Computed values

Sr$_{4}$Sb$_{6}$O$_{19}$ (I23) was studied in r2SCAN, with faces that a learned potential relaxed and DFT didn't, where its nanoparticle formation energy ΔE$_{f}$ at a size of 5 nm, using slab models relaxed only with a machine-learned interatomic potential equals -1.981 eV atom⁻¹.